First-principles data

C substituting for N (next to 3 Ca, 2 Hf and 1 Ta) in Ca2HfTaN4 [P2/m] (1 in 16) was studied in r2SCAN+SOC, where its mean density of states in a window of roughly ±0.4 eV centred on EF equals 0.167 states/eV per atom. C14H14N2NiO5S2 [P-1, No. 2] was studied in r2SCAN+rVV10, where its rate of change of the band gap with pressure equals -47.3 meV/GPa, its calculated volumetric deformation potential of the energy gap equals 0.66 eV, its calculated direct-gap volume deformation potential aV equals 0.56 eV, its logarithmic derivative of the magnetic moment with respect to volume equals 0.01 and its bulk modulus of elasticity equals 13.9 GPa. O_As in AgGa3As2Se2 [P-4m2, No. 115] was studied in r2SCAN with HSE06 band edges, where its (1+/0) defect level above the top of the valence band equals 0.71 eV and its (1+/0) defect level below the bottom of the conduction band equals 0.23 eV. Within r2SCAN, Ti3Mo [Immm] is found to have a total magnetic moment per atom of 0.00 Bohr magnetons per atom.